r²SCAN run on LaMnGa4 (Cmcm) finished: hull distance = 97 meV per atom, cohesive energy per atom = 3.52 eV/atom, total density of states (TDOS) at EF = 0.43 per eV per atom, γ_bare = 6.12 mJ/(mol K²), mass per unit volume = 6.75 g/cm³